Simulation summary

MoW3 (space group P2/m, No. 10) / DFT (PBEsol) / volume of the conventional unit cell 62.53 Å³ / number of formula units Z 1
SnZnAgNaS4 (space group I-4, No. 82) / r2SCAN meta-GGA / volume of the conventional unit cell 378.9 Å³ / number of atoms in the cell 16